Simulation summary

Ni4YGe (Cmmm, orthorhombic)
functional: DFT-LDA
volume: 13 Å³ per atom